First-principles data

Task: estimate the DFT (LDA) result for K2NaBr3 in I4/mmm.
Answer: elastic constant C13 6.51 GPa, elastic constant C33 57.06 GPa, elastic constant C44 5.79 GPa, Poisson's ratio (Hill average) 0.298, longitudinal speed of sound in a polycrystal 3.472 km/s and transverse speed of sound in a polycrystal 1.863 km/s

Task: estimate the DFT-PBEsol result for ordered Li3As0.5Sb0.5 in P-6m2.
Answer: elastic constant C13 1.56 GPa, elastic constant C33 83.46 GPa, elastic constant C44 18.86 GPa, Poisson's ratio (Hill average) 0.170, longitudinal speed of sound in a polycrystal 4.927 km/s and transverse speed of sound in a polycrystal 3.107 km/s

Q: What does DFT-r2SCAN give for AlFe2Si in P4/mmm?
A: The elastic constant C13 is 147.3 GPa, the elastic constant C33 is 390.3 GPa, the elastic constant C44 is 166.8 GPa, the Poisson's ratio (Hill average) is 0.238, the longitudinal speed of sound in a polycrystal is 8.183 km/s and the transverse speed of sound in a polycrystal is 4.798 km/s.

Task: estimate the DFT-PBEsol result for VBa2O4 in I4/mmm.
Answer: elastic constant C13 73.37 GPa, elastic constant C33 170.2 GPa, elastic constant C44 40.92 GPa, largest spin moment on one atom 0.619 μB, Poisson's ratio (Hill average) 0.293 and longitudinal speed of sound in a polycrystal 5.454 km/s

Q: What does DFT-r2SCAN give for ScCd2CuTe4 in I-42m?
A: The elastic constant C13 is 38.93 GPa, the elastic constant C33 is 53.61 GPa, the elastic constant C44 is 16.71 GPa, the Poisson's ratio (Hill average) is 0.372, the longitudinal speed of sound in a polycrystal is 3.368 km/s and the transverse speed of sound in a polycrystal is 1.521 km/s.

Task: estimate the DFT-PBEsol result for In2MgGeN4 in I-42m.
Answer: elastic constant C13 122.6 GPa, elastic constant C33 175.6 GPa, elastic constant C44 100.4 GPa, Poisson's ratio (Hill average) 0.303, longitudinal speed of sound in a polycrystal 6.273 km/s and transverse speed of sound in a polycrystal 3.337 km/s

Task: estimate the DFT-HSE06 result for Pd6MnTi in P4/mmm (10 GPa).
Answer: elastic constant C13 191.9 GPa, elastic constant C33 254.9 GPa, elastic constant C44 116.0 GPa, largest spin moment on one atom 4.437 μB, Poisson's ratio (Hill average) 0.351 and longitudinal speed of sound in a polycrystal 5.318 km/s

Q: What does DFT-r2SCAN give for Ag2CuIn in P4/mmm?
A: The elastic constant C13 is 83.19 GPa, the elastic constant C33 is 112.6 GPa, the elastic constant C44 is 42.07 GPa and the Poisson's ratio (Hill average) is 0.379.

Q: What does DFT-PBEsol give for La2SrS2H4 in I4/mmm?
A: The elastic constant C13 is 39.09 GPa, the elastic constant C33 is 87.13 GPa, the elastic constant C44 is 43.97 GPa, the Poisson's ratio (Hill average) is 0.229, the longitudinal speed of sound in a polycrystal is 5.176 km/s and the transverse speed of sound in a polycrystal is 3.071 km/s.

Task: estimate the DFT-HSE06 result for VInO2 in R-3m.
Answer: elastic constant C13 77.48 GPa, elastic constant C33 395.3 GPa, elastic constant C44 44.69 GPa, largest spin moment on one atom 1.670 μB, Poisson's ratio (Hill average) 0.354 and longitudinal speed of sound in a polycrystal 5.799 km/s

Task: estimate the r2SCAN+D3(BJ) result for PS2 in P-3m1.
Answer: elastic constant C13 5.67 GPa, elastic constant C33 46.32 GPa, elastic constant C44 8.63 GPa and Poisson's ratio (Hill average) 0.280

Task: estimate the DFT-r2SCAN result for In3Fe in P4_2/mnm (using the RuIn3 cell parameters).
Answer: elastic constant C13 40.28 GPa, elastic constant C33 67.43 GPa, elastic constant C44 33.44 GPa, largest spin moment on one atom 2.479 μB, Poisson's ratio (Hill average) 0.275 and longitudinal speed of sound in a polycrystal 3.296 km/s

Task: estimate the rVV10 result for MoVSe3Te in P3m1.
Answer: elastic constant C13 15.40 GPa, elastic constant C33 49.95 GPa, elastic constant C44 11.60 GPa, largest spin moment on one atom 0.927 μB and Poisson's ratio (Hill average) 0.261

Task: estimate the DFT-PBEsol result for AgSrBaGe in R3m.
Answer: elastic constant C13 6.85 GPa, elastic constant C33 21.99 GPa, elastic constant C44 2.16 GPa, Drude plasma energy (mean over directions) 2.076 eV, Drude plasma energy (in the basal plane) 2.422 eV and Drude plasma energy (along c) 1.095 eV

Q: What does DFT-r2SCAN give for HfTiFe4 in P-3m1 (remark: doubtful)?
A: The elastic constant C13 is 79.73 GPa, the elastic constant C33 is 282.9 GPa, the elastic constant C44 is 75.33 GPa, the largest spin moment on one atom is 2.593 μB, the Poisson's ratio (Hill average) is 0.251 and the longitudinal speed of sound in a polycrystal is 5.470 km/s.

Task: estimate the DFT (LDA) result for ordered Mg0.5Cd0.5Te in P4/mmm.
Answer: elastic constant C13 34.96 GPa, elastic constant C33 102.8 GPa, elastic constant C44 23.27 GPa, Poisson's ratio (Hill average) 0.296, longitudinal speed of sound in a polycrystal 3.855 km/s and transverse speed of sound in a polycrystal 2.074 km/s

Task: estimate the DFT-r2SCAN result for ditantalum silicide in I4/mmm.
Answer: elastic constant C13 123.5 GPa, elastic constant C33 434.9 GPa, elastic constant C44 84.21 GPa, Poisson's ratio (Hill average) 0.290, longitudinal speed of sound in a polycrystal 5.079 km/s and transverse speed of sound in a polycrystal 2.760 km/s

Task: estimate the DFT-PBEsol result for Pd2Cu in I4/mmm.
Answer: elastic constant C13 171.0 GPa, elastic constant C33 219.4 GPa, elastic constant C44 96.89 GPa, Poisson's ratio (Hill average) 0.357, longitudinal speed of sound in a polycrystal 4.903 km/s and transverse speed of sound in a polycrystal 2.312 km/s

Task: estimate the DFT-PBEsol result for Cu2Mo in P6/mmm.
Answer: elastic constant C13 123.1 GPa, elastic constant C33 453.6 GPa, elastic constant C44 64.19 GPa, Drude plasma energy (mean over directions) 5.358 eV, Drude plasma energy (in the basal plane) 4.441 eV and resistivity times mean free path, ρλ (mean over directions) 7.907 10⁻¹⁶ Ω m²